| crystal | space group | system | functional | remark | result | experiment |
|---|---|---|---|---|---|---|
| nickel(II) telluride | P4/nmm | - | r²SCAN+rVV10 | - | density 7.43 g/cm³; energy above competing phases 36 meV/atom; cohesive energy 3.85 eV/atom; states at Fermi level 0.57 per eV per atom | NiTe (NiAs type, P63/mmc): density = 8.5 g/cm³ (X-ray density, X-ray powder diffraction); NiTe (P63/mmc): cohesive energy = 660 kJ/mol (heats of formation) |
| RbBeSbTe₃ | P2₁/m | - | r²SCAN+rVV10 | - | electrons per atom (filled shells, Rb 4p) 6.0; band centre from the valence band top (filled shells, Rb 4p) -11.57 eV; electrons per atom (filled shells, Sb 5s) 1.9; band centre from the valence band top (filled shells, Sb 5s) -8.40 eV; electrons per atom (filled shells, Sb 5p) 2.6; electrons per atom (filled shells, Te 5s) 1.7 | - |
| amorphous 42.8SiO₂·41.6HfO₂·15.6Al₂O₃ | - | - | r²SCAN+rVV10 | a learned potential made the glass | density 5.103 g/cm³; Young's modulus 100.795 GPa; mean coordination of the cations 4.827; mean bond length 1.883 Å; formation energy -3.277 eV/atom | - |
| Ca₃Si₉B₃₆C | R3m | - | r2SCAN meta-GGA | - | highest polar longitudinal frequency 1060 cm-1 | - |
| PtTe₂I | C2/m | - | r²SCAN+rVV10 | - | colour CIELAB (L*) 80; colour CIELAB (a*) -4; colour CIELAB (b*) -4; colour CIELAB (C*) 6 | - |
| C4S2F12 | P21/c | (11-1) surface | r²SCAN+rVV10 | - | surface energy 0.12 J/m² | - |
| ZrVO4 | C2/m | F substituting for O (site 2 of 4), 12.5% F | TM | - | net spin moment of the cell 3 μB; largest spin moment on one atom 1.777 μB | - |
| Sn₅S₃Se₂ | R3̄m | using the Pb₅S₃Se₂ cell parameters | r2SCAN meta-GGA | - | lowest optical phonon at the zone centre (negative if imaginary) -106.4 cm⁻¹ | - |
| wurtzite GaN | P63mc | As on N's site next to Zn on Ga's site | HSE06 hybrid DFT | As_N–Zn_Ga(+3) can rearrange into a lower defect; As_N–Zn_Ga can rearrange into a lower defect | binding energy (positive if they attract) (Fermi level at the valence band's top) 1.64 eV | - |
| BiTa₇O₁₉ | P6̄c2 | tin incorporated on the bismuth sublattice (SnBi) | HSE06 hybrid DFT | - | transition level above valence band (+1/-1) 2.48 eV; transition level below conduction band (+1/-1) 1.93 eV | - |
| vysotskite (palladium(II) sulfide) | - | - | optB88-vdW | - | lattice constant a 6.519 Å; lattice constant c 6.682 Å | a = 6.429, c = 6.611 Å (tetragonal, single crystal, X-ray diffraction) |
| amorphous 63.6HfO₂·22.7ZrO₂·10.8La₂O₃·2.8Y₂O₃ | - | - | r²SCAN+rVV10 | a learned potential made the glass | density 7.84 g/cm³ | - |
| Mo₂Rh₃Ir₃ | Amm2 | 193Ir Mössbauer effect | r2SCAN meta-GGA | - | mean isomer shift against Ir metal 0.81 mm/s | - |
| neodymium sesquitelluride | Pnma | using the r2SCAN-rVV10 relaxed structure | G0W0@r²SCAN | 4f levels left out | computed band gap 0.71 eV | Nd2Te3 (phase not stated): band gap = 0.8 eV |
| Ca₄RhPt | C2/c | - | r2SCAN meta-GGA | - | resistivity times mean free path along worst axis 38.2 ×10⁻¹⁶ Ω m² | - |
| CsBiMgTe₃ | P2₁/m | - | r²SCAN+rVV10 | - | electron mass (along b) 0.13 m_e; electron mass (at 4° from a) 0.65 m_e; electron mass (at 4° from the normal to the ab plane) 4.8 m_e | - |